DFT results

With r²SCAN+rVV10, we obtain for monoclinic Hg2CdTe3 (space group No. 9) a unit-cell volume (Z = 4) of 832.6 Å³ and a volume per atom of 34.69 Å³.

With SevenNet-0 (machine-learned potential), we obtain for rhombohedral TiTa5C3 (space group No. 146) a unit-cell volume (hexagonal axes, 27 atoms) of 375.0 Å³ and a volume per atom of 13.89 Å³.

Calculations on Pb2HgSTe2 (space group P-3m1) with r2SCAN meta-GGA yield a unit-cell volume of 179.1 Å³ and a number of formula units Z of 1.

Calculations on trigonal Pb4MgSnTe6 (space group No. 164) with DFT (PBE) yield a unit-cell volume of 402.5 Å³ and a number of formula units Z of 1.

Calculations on Li2Ba3CuAs3 (space group P-6m2) with DFT (PBE) yield a unit-cell volume of 239.8 Å³ and a number of formula units Z of 1.

Calculations on tetragonal BaPbCu4O4 (space group No. 119) with MACE-MPA-0 (machine-learned potential) yield a unit-cell volume (Z = 2) of 324.7 Å³ and a volume per atom of 16.23 Å³.

Calculations on orthorhombic CaY2O4 (space group No. 63) with r2SCAN meta-GGA yield a unit-cell volume (Z = 4) of 395.5 Å³.

Calculations on A-site-ordered perovskite CaCu3Ru4O12 with r2SCAN meta-GGA yield a unit-cell volume (40 atoms) of 407.2 Å³.

With DFT (PBEsol), we obtain for orthorhombic Fe3AuNi8 (space group No. 47) a unit-cell volume (12 atoms) of 134.7 Å³.

With r2SCAN meta-GGA, we obtain for tetragonal LaAg2Cd8In (space group No. 141) a unit-cell volume (Z = 4) of 1051 Å³.

Calculations on orthorhombic Ge2SSe (space group No. 59) with DFT (PBE) yield a unit-cell volume of 180.4 Å³, a number of formula units Z of 2 and a volume per atom of 22.55 Å³.

With r²SCAN+U+rVV10, we obtain for monoclinic Cs2InVI6 (space group No. 12) a unit-cell volume of 849.2 Å³ and a number of formula units Z of 2.

With r2SCAN meta-GGA, we obtain for Ti4CN3 (space group Cmmm) a unit-cell volume (16 atoms) of 154.8 Å³.

Calculations on hexagonal LuAgPb (space group No. 189) with r2SCAN meta-GGA yield a unit-cell volume of 212.4 Å³, a number of formula units Z of 3 and a volume per atom of 23.60 Å³.

With r2SCAN meta-GGA, we obtain for trigonal Hf2Ti2O (space group No. 164) a unit-cell volume of 82.16 Å³ and a number of formula units Z of 1.

Calculations on orthorhombic Li2FeGaO4 (space group No. 31) with r2SCAN meta-GGA yield a unit-cell volume (16 atoms) of 173.0 Å³.